DFT results

Al2CuIr (Cmme) / SevenNet-l3i5 (machine-learned potential) / unit-cell volume: 217.3 Å³ / number of formula units Z: 4
AgMg2LiC6 (P-1) / r2SCAN meta-GGA / unit-cell volume: 305.8 Å³ / number of atoms in the cell: 20
PuCa2NaF8 (I4/mmm) / r2SCAN+U / unit-cell volume: 333.6 Å³ / number of atoms in the cell: 24
CuMo2O7 (P-1) / r2SCAN meta-GGA / unit-cell volume: 243.6 Å³ / number of formula units Z: 2
SrSbS4 (P-1) / r2SCAN meta-GGA / unit-cell volume (12 atoms): 311.3 Å³
VRuNiGa (I-4m2) / r2SCAN+rVV10 / unit-cell volume (8 atoms): 100.5 Å³
CrNbS4 (Cmmm) / DFT-LDA / unit-cell volume: 213.5 Å³ / number of atoms in the cell: 12
GaAlBSb3 (Cm) / PET-OMat-S (machine-learned potential) / unit-cell volume: 309.8 Å³ / number of formula units Z: 2 / volume per atom: 25.82 Å³
Cu2GeTe3 (Imm2) / r2SCAN meta-GGA / unit-cell volume: 321.7 Å³ / number of formula units Z: 2 / volume per atom: 26.81 Å³
Ca2C (Fm-3m) / DFT (PBEsol) / unit-cell volume (12 atoms): 240.6 Å³ / volume per atom: 20.05 Å³
IrNiCuAl (F-43m) / PET-OMat-S (machine-learned potential) / unit-cell volume: 202.7 Å³ / number of atoms in the cell: 16 / volume per atom: 12.67 Å³
L12 SnPt3 (Pm-3m) / HISS+SOC / unit-cell volume: 63.85 Å³ / number of atoms in the cell: 4
Mg2AsH (R-3m) / DFT (PBEsol) / unit-cell volume (hexagonal axes): 186.1 Å³ / number of atoms in the cell: 12 / volume per atom: 15.51 Å³
TlGa2AlAs4 (I-42m) / GFN1-xTB (tight binding) / unit-cell volume (Z = 2): 412.5 Å³
Al6RuCu5 (Cmmm) / PET-OMat-S (machine-learned potential) / unit-cell volume: 319.3 Å³ / number of atoms in the cell: 24 / volume per atom: 13.30 Å³
MgTe2 (R-3m) / DFT-LDA / unit-cell volume (hexagonal axes, 9 atoms): 290.8 Å³ / volume per atom: 32.31 Å³
GaCd2CuTe4 (I-42m) / optB88-vdW / unit-cell volume: 509.9 Å³ / number of atoms in the cell: 16
ZnPdLaSi2 (I-4m2) / WC / unit-cell volume (10 atoms): 178.0 Å³ / volume per atom: 17.80 Å³
Al5NiTi (P4/mmm) / r2SCAN meta-GGA / unit-cell volume: 106.5 Å³ / number of atoms in the cell: 7 / volume per atom: 15.21 Å³
Zn5Se3Te2 (R3m) / Stillinger-Weber (force field) / unit-cell volume (hexagonal axes): 753.0 Å³ / number of formula units Z: 3
HfBr4 (P-43m) / r2SCAN+rVV10 / unit-cell volume (Z = 1): 181.1 Å³
Li2KSb (Amm2) / DFT (PBEsol) (remark: doubtful: the cell's symmetry or starting geometry may have kept it from a lower structure) / unit-cell volume (Z = 2): 232.7 Å³
tetragonal LaC2 (I4/mmm) / DFT (PBEsol) / unit-cell volume: 98.82 Å³ / number of formula units Z: 2
AuAgCu8 (P2/m) / r2SCAN+SOC / unit-cell volume: 128.7 Å³ / number of formula units Z: 1 / volume per atom: 12.87 Å³
InRb3I4 (Cmmm) / r2SCAN meta-GGA / unit-cell volume: 778.9 Å³ / number of atoms in the cell: 16
Mn9SrGe2 (I41/amd) / DFT (PBE) / unit-cell volume (Z = 4): 655.7 Å³
AgSbS (Pnma) / r2SCAN meta-GGA / unit-cell volume: 325.8 Å³ / number of atoms in the cell: 12 / volume per atom: 27.15 Å³
AuNbTa2 (P4/mmm) / r2SCAN meta-GGA / unit-cell volume: 71.00 Å³ / number of atoms in the cell: 4 / volume per atom: 17.75 Å³
cubic Laves phase Ir2Y / MS2 / unit-cell volume: 421.9 Å³ / number of formula units Z: 8 / volume per atom: 17.58 Å³
Sc5LaN6 (P-3m1) / PET-MAD-S 1.6 (machine-learned potential) / unit-cell volume (12 atoms): 147.0 Å³ / volume per atom: 12.25 Å³
AuBSe2 (I-42d) / SevenNet-l3i5 (machine-learned potential) / unit-cell volume: 316.7 Å³ / number of formula units Z: 4 / volume per atom: 19.80 Å³
Ir7Os8Li6 (P-3m1) / r2SCAN meta-GGA / unit-cell volume: 289.2 Å³ / number of formula units Z: 1